Cs<sub>2</sub>TaCl<sub>4</sub>I<sub>2</sub> [I4/mmm, tetragonal] | DFT (LDA) | cell volume V (Z = 2): 556.4 Å³